Computed values

PET-MAD-S 1.6+D3(BJ) (machine-learned potential) gives Ga3B2Sb5 (No. 44) a volume of the unit cell of 473.1 Å³ and a number of formula units Z of 2.